tetragonal Fr2NbIBr5 (space group No. 107) by r2SCAN+rVV10 => magnetisation 0.035 T
orthorhombic HoScO3 (space group No. 62), (121)-oriented surface by band alignment in G0W0 (on r2SCAN's bands) (remark: 4f levels left out) => surface ionisation energy by G0W0 at the most stable face 8.01 eV, surface electron affinity by G0W0 at the most stable face 0.79 eV
tetragonal KCdSb (space group No. 129), K_i by r2SCAN+rVV10 with HSE06 band edges => transition level above valence band (+1/0) 0.36 eV, transition level below conduction band (+1/0) 0.01 eV
tetragonal FeGa2Se4 (space group No. 82), (001)-oriented surface, outermost layer half a plane of Ga, subsurface 2 Se, from the bulk band edges by DFT-r2SCAN => surface ionization energy 5.17 eV
cubic Ti3Te (space group No. 223) by PBEsol+DMFT => largest lasting moment of a d shell in the paramagnet 0.281 μB, largest instantaneous moment of a d shell 1.699 μB, mass enhancement of the quasiparticles 1.268
orthorhombic NiScGaO4 (space group No. 74) by r2SCAN+U => bulk modulus 194 GPa
triclinic K2Au2SnS4 (space group No. 2), V_S, Wyckoff site 2i, x = 0.21, y = 0.5, z = 0.26 by DFT-HSE06 (remark: further charges may be stable) => transition level above valence band (+2/0) 0.86 eV, transition level below conduction band (+2/0) 1.81 eV
monoclinic FeNiPd (space group No. 12) by DFT-r2SCAN => magnetic moment 1.36 μB/atom